[r2SCAN] tetragonal SrMgCuGe2 (space group I-4m2, #119): energy above hull = 34 meV/atom, cohesive energy = 3.48 eV/atom, states at Fermi level = 0.23 per eV per atom, unenhanced Sommerfeld coefficient = 2.70 mJ/(mol K²), density = 5.17 g/cm³
[r2SCAN+U] Sr3Mn2MoO9 (space group P-3m1): energy above hull = 9 meV/atom, states at Fermi level = 0.03 per eV per atom, unenhanced Sommerfeld coefficient = 1.1 mJ/(mol K²), density = 5.56 g/cm³
[r2SCAN] tetragonal Mn3Pd4Sn (space group I4/mmm, #139): energy above hull = 33 meV/atom, cohesive energy = 4.17 eV/atom, states at Fermi level = 0.31 per eV per atom, unenhanced Sommerfeld coefficient = 5.92 mJ/(mol K²), density = 9.46 g/cm³, formation energy with spin-orbit coupling = -0.499 eV/atom
[r2SCAN+rVV10] trigonal SrTi8S16 (space group P-3m1, #164): energy above hull = 0.0 meV/atom, cohesive energy = 5.25 eV/atom, states at Fermi level = 0.43 per eV per atom, unenhanced Sommerfeld coefficient = 25.2 mJ/(mol K²), density = 3.12 g/cm³
[r2SCAN] rhombohedral Mn3Rh3Se8 (space group R-3m, #166): energy above hull = 30 meV/atom, cohesive energy = 3.97 eV/atom, states at Fermi level = 0.22 per eV per atom, unenhanced Sommerfeld coefficient = 7.4 mJ/(mol K²), density = 6.23 g/cm³
[r2SCAN] hexagonal Hf4GaSnN2 (space group P-6m2, #187): energy above hull = 77 meV/atom, cohesive energy = 6.29 eV/atom, states at Fermi level = 0.36 per eV per atom, unenhanced Sommerfeld coefficient = 6.80 mJ/(mol K²), density = 12.09 g/cm³, formation energy with spin-orbit coupling = -1.147 eV/atom
[r2SCAN] tetragonal YPd2Sn2 (space group I4/mmm, #139): energy above hull = 104 meV/atom, cohesive energy = 4.46 eV/atom, states at Fermi level = 0.49 per eV per atom, unenhanced Sommerfeld coefficient = 5.80 mJ/(mol K²), density = 8.17 g/cm³, formation energy with spin-orbit coupling = -0.687 eV/atom
[r2SCAN] tetragonal Rh2PdIn3 (space group P4/mmm, #123): energy above hull = 9 meV/atom, cohesive energy = 4.22 eV/atom, states at Fermi level = 0.41 per eV per atom, unenhanced Sommerfeld coefficient = 5.76 mJ/(mol K²), density = 10.83 g/cm³